| formula | space group | functional | CIELAB lightness L* | a* | CIE 1976 b* coordinate | CIE 1976 a,b chroma |
|---|---|---|---|---|---|---|
| orthorhombic PdAgZn₅ | Imma | r²SCAN | 83 | 1 | 0.00 | 1 |
| TiRhIn | P4/mmm | r²SCAN | 75 | 1 | -1 | 2 |